When trigonal magnesium zinc phosphide (MgZn₂P₂) (No. 164) is calculated with SevenNet-l3i5 (machine-learned potential), the unit cell volume (Z = 1) is 88.12 Å³. We ran PBEsol on orthorhombic B₂CW₂ (No. 44) and found that its unit cell volume is 94.32 Å³ and its number of formula units Z is 2. When hexagonal Mn₃Pb intermetallic (No. 194) is calculated with MACE-MPA-0 (machine-learned potential), the unit cell volume (Z = 2) is 120.9 Å³. When NbRuPtGa (I-4m2) is calculated with r2SCAN, the unit cell volume (Z = 2) is 120.7 Å³ and the volume per atom is 15.09 Å³.